Rb₅AgP₂ in P6₃/mmc, hexagonal by r²SCAN+rVV10 -> minimum Ag–P interatomic distance 2.42 Å, minimum Rb–P interatomic distance 3.35 Å, minimum Rb–Ag interatomic distance 3.39 Å